Ba2IrAgC [P4/mmm] / MACE-MPA-0 (machine-learned potential) (remark: without LO-TO splitting) / highest-frequency Γ mode without LO–TO splitting: 555 cm-1
Nb2MoRu [No. 123] / r2SCAN meta-GGA (remark: without LO-TO splitting) / highest-frequency Γ mode without LO–TO splitting: 251 cm-1
Ga5N2As3 [No. 160] / DFT (PBEsol) (remark: without LO-TO splitting) / highest-frequency Γ mode without LO–TO splitting: 601 cm-1
V2CSn MAX phase [P63/mmc] / HSE06 hybrid DFT (remark: without LO-TO splitting) / highest-frequency Γ mode without LO–TO splitting: 696 cm-1
γ-cobalt metavanadate [No. 2] / r2SCAN+U (remark: without LO-TO splitting) / highest-frequency Γ mode without LO–TO splitting: 991 cm-1
CaCu4P2 [No. 136] / r2SCAN meta-GGA (remark: without LO-TO splitting) / highest-frequency Γ mode without LO–TO splitting: 315 cm-1
Ir2Cu2Ni [No. 166], lattice fixed to that of Ir2Cu2Pd / r2SCAN meta-GGA (remark: without LO-TO splitting) / highest-frequency Γ mode without LO–TO splitting: 231 cm-1
ordered Ga0.5Al0.5As0.5Sb0.5 [No. 25] / DFT (PBEsol) (remark: without LO-TO splitting) / highest-frequency Γ mode without LO–TO splitting: 343 cm-1
Mg2CuSn [No. 123] / DFT (PBEsol) (remark: without LO-TO splitting) / highest-frequency Γ mode without LO–TO splitting: 257 cm-1
Cs2BaGe2Te4 [No. 12] / MACE-MPA-0+D3(BJ) (machine-learned potential) (remark: without LO-TO splitting) / highest-frequency Γ mode without LO–TO splitting: 180 cm-1
ordered SnS0.2Se0.4Te0.4 [No. 160], lattice fixed to that of Pb5SSe2Te2 / DFT (PBEsol) (remark: without LO-TO splitting) / highest-frequency Γ mode without LO–TO splitting: 183 cm-1
ordered Cd0.25Hg0.75O [No. 6] / rVV10 (remark: without LO-TO splitting) / highest-frequency Γ mode without LO–TO splitting: 526 cm-1
NaCd2AlS4 [No. 121], lattice fixed to that of AgCd2AlS4 / r2SCAN meta-GGA (remark: without LO-TO splitting) / highest-frequency Γ mode without LO–TO splitting: 447 cm-1
W2Ta [Cmcm] / HISS (remark: without LO-TO splitting) / highest-frequency Γ mode without LO–TO splitting: 221 cm-1
ordered Sn0.6Si0.3Ge0.1 [No. 160], pressure: 1.5 GPa / DFT (PBEsol) (remark: without LO-TO splitting) / highest-frequency Γ mode without LO–TO splitting: 366 cm-1
Ag2CuP4O12 [No. 15] / r2SCAN meta-GGA (remark: without LO-TO splitting) / highest-frequency Γ mode without LO–TO splitting: 1280 cm-1
CdSnSSe [No. 187] / rev-vdW-DF2 (remark: without LO-TO splitting) / highest-frequency Γ mode without LO–TO splitting: 217 cm-1
In3SbP2As2 [No. 38], lattice fixed to that of In3GaP2As2 / DFT (PBEsol) (remark: without LO-TO splitting) / highest-frequency Γ mode without LO–TO splitting: 339 cm-1
B3 beryllium sulfide / r2SCAN meta-GGA (remark: without LO-TO splitting) / highest-frequency Γ mode without LO–TO splitting: 556 cm-1
MoFeCoPb [No. 216], lattice fixed to that of CrFeCoPb / DFT (PBEsol) (remark: without LO-TO splitting) / highest-frequency Γ mode without LO–TO splitting: 223 cm-1
OsSbSe [No. 14] / r2SCAN meta-GGA (remark: without LO-TO splitting) / highest-frequency Γ mode without LO–TO splitting: 279 cm-1
Hf3Ti3CN2 [No. 157] / PET-OMat-S (machine-learned potential) (remark: without LO-TO splitting) / highest-frequency Γ mode without LO–TO splitting: 602 cm-1
c-titanium disulfide / DFT (PBEsol) (remark: without LO-TO splitting) / highest-frequency Γ mode without LO–TO splitting: 380 cm-1
Cr4WF12 [No. 139] / r2SCAN+U (remark: has imaginary modes; without LO-TO splitting) / highest-frequency Γ mode without LO–TO splitting: 562 cm-1